Simulation summary

Within r2SCAN+rVV10, Pd$_2$NiSe$_6$ (C2/m, No. 12) is found to have a monolayer electron affinity of 4.98 eV, a layer thickness d (between outermost atomic centres) of 2.71 Å, a lattice strain on going from bulk to free-standing monolayer of -0.5 %, a layer-to-layer distance in the crystal of 5.54 Å and a shortest interatomic distance between layers of 3.51 Å.

CrAgBr$_4$ (P2/m, No. 10) was studied in r2SCAN+U+rVV10, where its monolayer electron affinity equals 5.40 eV, its layer thickness d (between outermost atomic centres) equals 2.93 Å, its layer-to-layer distance in the crystal equals 6.02 Å and its shortest interatomic distance between layers equals 3.67 Å.

Within r2SCAN+rVV10, HgCa$_3$Cl$_8$ (R$\bar{3}$m, No. 166) is found to have a monolayer electron affinity of 4.86 eV, a layer thickness d (between outermost atomic centres) of 2.89 Å, a lattice strain on going from bulk to free-standing monolayer of -0.7 %, a layer-to-layer distance in the crystal of 5.69 Å and a shortest interatomic distance between layers of 3.68 Å.